DFT results

At the HSE06+D3 level, triclinic C30H20 (P-1) (at 2 GPa) (remark: doubtful) shows a CBM effective mass of 2.51 m_0.

At the PBEsol level, trigonal Mg2Pb3Se3Te3Zn (P31m) shows a CBM effective mass of 0.16 m_0.

According to r2SCAN+rVV10, monoclinic CaCl4Sn (C2/m) has a CBM effective mass of 0.96 m_0.

At the PBEsol level, CaSn2Te3 (Immm) shows a CBM effective mass of 0.12 m_0.

At the r2SCAN level, monoclinic MgO8Zn7 (Cm) shows a CBM effective mass of 0.24 m_0.

According to r2SCAN, triclinic Hf3O12Sc4 (P1) has a CBM effective mass of 4.50 m_0.

According to r2SCAN, monoclinic Ac2Cu2O5 (C2/m) has a CBM effective mass of 6.10 m_0.

According to r2SCAN+rVV10, monoclinic Ba2HP (P2_1/c) has a CBM effective mass of 0.76 m_0.

According to r2SCAN+U, orthorhombic Cr2O8RhW (Cmmm) has a CBM effective mass of 3.20 m_0.

At the PBEsol level, tetragonal BaS5Sr4 (I4/m) (remark: doubtful) shows a CBM effective mass of 0.41 m_0.

At the r2SCAN+rVV10 level, LaAtBr2 (P21/m) shows a CBM effective mass of 26.00 m_0.

According to LDA, monoclinic Ba2O7P2 (C2/m) has a CBM effective mass of 0.52 m_0.